Q: What does r2SCAN give for FeCo7Ni4 (space group P-1)?
A: The total magnetic moment is 18.94 μB per formula unit.

Q: What does HSE06 give for RuInO4 (space group P2_1/c) (remark: other calculations of this phase find no net moment)?
A: The magnetic moment per formula unit is 3.00 μB.

Task: estimate the PBE result for CaMnS3 (space group P6_3mc) (remark: another spin order may be lower).
Answer: total spin moment per formula unit 2.9 μB

Task: estimate the r2SCAN+rVV10 result for Cd2Sn2Sb3P (space group C2).
Answer: total spin moment 0.00 μB per formula unit

Task: estimate the r2SCAN result for MoCo (space group R-3m) (remark: not the ground state).
Answer: magnetic moment 1.66 μB/formula unit

Q: What does r2SCAN give for Ta5Zn18 (space group C2/m)?
A: The net moment per formula unit is 0.00 μB.

Task: estimate the r2SCAN result for Ni8Al2Si (space group P4/mmm) (remark: the magnetic order is undecided).
Answer: magnetic moment 0.00 μB/formula unit

Task: estimate the PBEsol+SOC result for Ti3CrN4 (space group Pm-3m).
Answer: magnetic moment per formula unit 2.39 μB

Task: estimate the r2SCAN result for Li3Pt4Ge (space group Cmmm).
Answer: net magnetic moment 0.00 μB per formula unit

Task: estimate the r2SCAN+rVV10 result for Li6ZnSi3 (space group P-6m2).
Answer: total magnetic moment per formula unit 0.00 Bohr magnetons

Task: estimate the r2SCAN+rVV10 result for CuAl (space group Pm-3m).
Answer: M_tot 0.00 μB per formula unit

Task: estimate the PBE result for AgBa2TeO6 (space group I4/m).
Answer: total spin moment 0.9 μB per formula unit

Q: What does HSEsol give for EuCdGeSe4 (space group Ama2) (remark: in its own antiferromagnetic order)?
A: The M_tot is 0.00 μB per formula unit.

Task: estimate the MS1 result for CeCu2Pb2 (space group I4/mmm) (remark: another spin order may be lower).
Answer: total magnetic moment 1.13 μB/formula unit

Q: What does r2SCAN give for NaAg2SbO4 (space group P4122)?
A: The M_tot is 0.00 μB per formula unit.

Task: estimate the r2SCAN+rVV10 result for CeAgSb2 (space group P4/nmm).
Answer: magnetic moment 0.00 μB/formula unit

Task: estimate the r2SCAN result for TlIn3S5 (space group C2/m).
Answer: magnetic moment 0.00 μB/formula unit

Task: estimate the r2SCAN result for LiScZrO4 (space group Imma).
Answer: total magnetic moment per formula unit 0.00 μB

Q: What does r2SCAN+rVV10 give for KY2ThSb2Te2 (space group R3m)?
A: The total spin moment is 0.00 μB/formula unit.

Task: estimate the r2SCAN result for WSiO5 (space group Pnma).
Answer: total spin moment 0.00 μB/formula unit

Q: What does r2SCAN+rVV10 give for In2TaBrF6 (space group P-3)?
A: The magnetic moment is 0.00 μB per formula unit.

Task: estimate the r2SCAN result for La2Y2Ru (space group C2/m).
Answer: magnetic moment 0.48 μB/formula unit

Q: What does r2SCAN give for RhAuBi2 (space group P-3m1)?
A: The total spin moment is 0.00 μB per formula unit.

Task: estimate the r2SCAN result for CuMg14AlO16 (space group Pmmm).
Answer: M_tot 0.00 μB per formula unit